DFT results

Within PET-OMat-S (machine-learned potential), LaCuTe (P4/nmm) is found to have a lowest zone-center optical phonon frequency (negative if imaginary) of -35.71 cm⁻¹.

Within r2SCAN, hexagonal CdO (P63/mmc) is found to have a DOS-weighted average phonon frequency ωav of 244 cm⁻¹, a Debye temperature θD from the average phonon frequency of 469 K, a largest phonon DOS gap of 32 cm⁻¹, an energy of zero-point lattice vibrations of 45.4 meV per atom and a constant-volume specific heat (Cv, 298 K) of 0.337 J/g·K. In the lab, CdO (Fm-3m) shows a Debye temperature of 450 K.

A F vacancy in monoclinic CsAu2F7 (C2/c) (8f site at (0.13, 0.03, 0.05), most favorable growth conditions for the defect) was studied in r2SCAN with HSE06 band edges, where its formation energy in the +1 charge state with the Fermi level at the valence band maximum equals -0.73 eV, its formation energy in the 0 charge state with the Fermi level at the valence band maximum equals 0.97 eV and its formation energy in the -1 charge state with the Fermi level at the valence band maximum equals 4.13 eV.

Within r2SCAN, tetragonal SrCu4Ga4 (I4/m) is found to have a hyperbolic bandwidth of 0.00 eV and a mean interband ε″ (800–2500 nm) of 40.

orthorhombic Cs2AgZn(SCN)5 (Pmn21) was studied in r2SCAN, where its E_above_hull equals 169 meV per atom, its cohesive energy of the solid equals 4.56 eV per atom and its crystal density equals 2.80 g/cm³.

Within r2SCAN+rVV10, tetragonal K2GeBr2Cl2 (I4/mmm) is found to have a calculated smallest valence-to-conduction band separation at the same k-point of 1.48 eV.

Within r2SCAN, MnNi3Ga2 (P-3m1) (+1.5% biaxial strain in the (0001) plane) is found to have a magnetic moment of 0.78 μ_B/atom.

rhombohedral Ac6TcO12 (R-3) was studied in r2SCAN, where its conduction-band effective mass parallel to the ab plane equals 21 mₑ and its electron effective mass along c equals 10 mₑ.

R-3c Ga2O3(0001) on Pnma ScAlO3(110) was studied in r2SCAN+rVV10 with HSE06 band edges, where its valence band lineup (Ga2O3 measured from ScAlO3) equals 0.26 eV and its conduction band lineup (Ga2O3 measured from ScAlO3) equals -1.65 eV.

monoclinic Fe(PO4)F (C2/c) was studied in r2SCAN+U, where its first-neighbor distance r(P–O) equals 1.52 Å, its first-neighbor distance r(Fe–O) equals 1.92 Å and its first-neighbor distance r(Fe–F) equals 1.95 Å.

Within r2SCAN+rVV10, cubic CsK2Sb is found to have a bulk modulus K of 16 GPa.

MgCu2HfTe4 (I-42m) was studied in r2SCAN+D3(BJ), where its lowest zone-center optical phonon frequency (negative if imaginary) equals 43.44 cm⁻¹.

Within r2SCAN+rVV10, monoclinic SiAs (remark: without LO-TO splitting) is found to have a highest-frequency Γ mode without LO–TO splitting of 520 cm⁻¹.

Within r2SCAN, the (110) surface of YPd2B2C (I4/mmm) is found to have an E_surf of 1.51 J m-2.

Within r2SCAN, the (011) surface of SrZn2AlGe (Imm2) (ending in Zn over Zn and Ge) is found to have a workfunction of 4.20 eV.

Within r2SCAN, Ca2RhIrO6 (C2/m) is found to have a rhodium site moment of 0.35 μB and an iridium site moment of 0.57 μB.